At the r2SCAN level, MnRu₃ (Pmmn, #59) shows a maximum ρλ over the transport axes of 25.1 ×10⁻¹⁶ Ω m².
At the r²SCAN with HSE06 band edges level, a Mg_Y center in YAlO₃ (Pnma, #62) shows an unpaired electron number in the q = +1 state of 0.00, an unpaired electron number in the q = 0 state of 1 and an unpaired electron number in the q = -1 state of 0.00.
At the r2SCAN level, SrMg₄Pd₂ (P4₂/mnm, #136) shows an average net Bader charge per Sr atom of 1.36 e, an average net Bader charge per Mg atom of 1.29 e and an average net Bader charge per Pd atom of -3.27 e.
According to PET-OMAD-S (machine-learned potential), ordered SrBr₁.₇₅Cl₀.₂₅ (P-43m, #215) has a S-wave velocity of the polycrystalline material of 1.584 km s⁻¹ and a Debye temperature from elastic wave velocities of 167.4 K.